r2SCAN+rVV10 predicts that NbS₂/ML WSe₂ has a unrelaxed work of separation of 0.379 J/m², a spacing of 3.17 Å, a work function of the contact of 6.29 eV and a change of vacuum level on adding the sheet of -0.891 eV.